Calculated properties

Ba3SrIrO6 (R-3c), (02-21) surface, ending in O (out of BaSrO2) over O, Ba, Ir, Ba, O, O, BaSrO2 and O, from the bulk band edges by HSE06 hybrid DFT → conduction band minimum below the vacuum level 2.49 eV
NaLaAu2As2 (Pnnm) by r2SCAN meta-GGA → V/N 23.1 Å3/atom
Sc5Mg2Cu2In (P4/mbm) by r2SCAN meta-GGA → heat of formation -0.19 eV per atom
In2O3 (Cmc21), +3% biaxial strain in the (001) plane by HSE06 hybrid DFT → calculated min. direct gap 2.526 eV, hole effective mass mh* harmonically averaged over directions 2.914 m0, E(ε) − E(0) 12.18 meV/atom, average of the two in-plane principal stresses (tension taken as positive) 3.317 GPa [expt.: In2O3 (Ia-3): optical gap = 3.75 eV (direct, undoped)]
double perovskite LiLa2RuO6, T/K = 300 by r2SCAN meta-GGA → a-axis lattice thermal conductivity of a single 100 nm grain 2.4 W/mK, single-grain lattice thermal conductivity κl (b axis, 100 nm grain) 1.8 W/mK, κL along c in a single 100 nm grain 2.5 W/mK
ordered W0.5Mo0.5O3 (Amm2), O vacancy, Wyckoff 4e, x = 0.5, y = 0.24, z = 0.34 by HSE06 hybrid DFT (remark: further charges may be stable) → transition level ε(+2/+1) measured from the VBM 2.19 eV, transition level ε(+2/+1) measured down from the CBM 0.53 eV
Ca2Zn3Ga5 (Ibam) by r2SCAN meta-GGA → Im ε_inter at ħω = 3 eV 20, Im ε_inter at ħω = 5 eV 5.7
PtAlO2 (R-3m) by DFT-LDA → V/N 10.1 Å3/atom
HoAgSe2 (I41md) by r2SCAN meta-GGA → frequency of the most intense Raman mode 52 cm⁻¹, % of total integrated Raman intensity in the dominant peak 30, scattering efficiency of the strongest Raman line 560 ×10⁻⁹ per cm per sr, Raman efficiency summed over all modes 1900 ×10⁻⁹ per cm per sr, average high-frequency dielectric constant ε∞ 7.92
CsRbCdZn2O4 (Cm) by DD-RSH-CAM → calculated Eg 3.99 eV
B2 ScAg by r2SCAN meta-GGA → absorptive part ε2 of the interband dielectric function averaged from 800 to 2500 nm 15
Cu2CdSiSe3S (Cm) by r2SCAN shifted to the HSE06 gap → refractive index in the long-wavelength limit 2.68, electronic dielectric constant 7.18, refractive index n (λ = 589 nm) 2.94, static electronic birefringence 0.068, refractive-index anisotropy at 589 nm 0.113, threshold energy for direct absorption of 1 per micrometer 1.73 eV
KTl2NpCl8 (P2/m) by r2SCAN+rVV10 → V/N 32.5 Å3/atom
Au5Zn5Al2 (R-3m) by r2SCAN meta-GGA (remark: metallic, and in good metals electrons carry most of the heat) → bulk-to-shear modulus ratio 6.24, vl 3.39 km/s, vt 1.23 km/s, average elastic wave velocity vm 1.40 km/s, characteristic Debye temperature Θ 164 K, minimum lattice thermal conductivity κ_min 0.50 W/mK
AlTiO3 (P1) by r2SCAN+U → calculated Eg 1.40 eV
NaYCd2O4 (I4/mmm) by r2SCAN meta-GGA → heat of formation -2.14 eV per atom
HfZrCu (C2/m), (40-1)-oriented surface by r2SCAN meta-GGA → vacuum work function 3.82 eV
Na2CeSnBr8 (P2/m) by r2SCAN+rVV10 → 5d-projected local density of states at the Fermi level per eV per cerium atom 0.14, 4f-projected local density of states at the Fermi level per eV per cerium atom 5.07, 5s-projected local density of states at the Fermi level per eV per tin atom 1.09, 5p-projected local density of states at the Fermi level per eV per tin atom 0.013, 4p-projected local density of states at the Fermi level per eV per bromine atom 0.26
BeGeN2 (Pmc21) by r2SCAN meta-GGA → heat of formation -0.77 eV per atom
U2PtSi2 (C2/m) by r2SCAN meta-GGA → V/N 19.0 Å3/atom
HfTi2AlN (Cmcm) by r2SCAN meta-GGA → density of states at the Fermi energy including spin-orbit interaction 0.46 per eV per atom, spin-orbit-corrected cohesive energy E_coh 5.82 eV per atom
LaAg3In2 (Cmmm) by r2SCAN meta-GGA → ⟨q_Bader⟩(La) 1.52 e, ⟨q_Bader⟩(Ag) -0.46 e, ⟨q_Bader⟩(In) -0.07 e
InCmCl6 (C2) by r2SCAN+rVV10 → total moment μ_tot 7 μB per formula unit, magnetisation μ0M 0.35 T
Ba2ZnO3 (C2/c), electrons by r2SCAN+SOC → 900 K Seebeck coefficient when doped to 1e+18 carriers per cubic centimeter -564 μV K⁻¹, 900 K Seebeck coefficient when doped to 1e+19 carriers per cubic centimeter -370 μV K⁻¹, 900 K Seebeck coefficient when doped to 1e+20 carriers per cubic centimeter -203 μV K⁻¹, 900 K Seebeck coefficient when doped to 1e+21 carriers per cubic centimeter -100 μV K⁻¹
Ga4SnS7 (Pc) by r2SCAN meta-GGA → αe 2.03, electron polaron binding energy 42 meV, electron polaron effective mass 0.62 m0, Frohlich coupling strength for holes 3.93, polaronic binding energy of a hole 85 meV, average LO phonon energy 21 meV
Fe2P5O16 (P2/c) by r2SCAN+U → distance between the nearest phosphorus and oxygen atoms 1.49 Å, distance between the nearest iron and oxygen atoms 1.95 Å
Sr2ReO3N (Cmcm) by r2SCAN meta-GGA → modulus of the rhenium nuclear quadrupole coupling e²Qq/h 901 MHz, highest NQR transition frequency for Re 262 MHz, principal component of the electric field gradient at the nitrogen site -3.13 ×10²¹ V/m², EFG asymmetry parameter η at the N site 0.95, modulus of the nitrogen nuclear quadrupole coupling e²Qq/h 1.55 MHz, highest NQR transition frequency for N 1.53 MHz
PdAu (R-3m) by r2SCAN meta-GGA (remark: doubtful: the k-mesh, or the interpolation on it, may be too coarse) → N(E) within ~0.4 eV of EF 0.800 states/eV per atom
Rb2CdF4 (I4/mmm) by HSE06 hybrid DFT → unit-cell parameter a 4.447 Å, c lattice constant 14.00 Å, ρ 4.312 g/cc, mean nearest-neighbour (NN) spacing 2.369 Å [expt.: a = 4.414, c = 13.98 Å (K2NiF4 type)]
Sb4O4SeS (Pm) by r2SCAN+D4 (remark: doubtful) → hole effective mass mh* harmonically averaged over directions 0.837 m0
YHg3 (P63/mmc) by r2SCAN meta-GGA → energy below which phonons contribute half of the electrical resistivity at 77 K 5.9 meV
RaPd2S4 (P21/m) by r2SCAN meta-GGA → heat of formation -0.98 eV per atom